Simulation summary

Q: What does r2SCAN give for ilmenite-type GeO₃Zn in R-3?
A: The specific heat at 300 K is 0.502 J/(g K).

Task: estimate the r2SCAN result for Ge₂O₇Y₂ in P4₃2₁2.
Answer: specific heat at 300 K 0.474 J/(g K)

Task: estimate the r2SCAN result for Sc₂Se₃ in Fddd.
Answer: specific heat at 300 K 0.365 J/(g K)

Q: What does r²SCAN+rVV10 give for GeIn₂Se in I-42d?
A: The specific heat at 300 K is 0.252 J/(g K).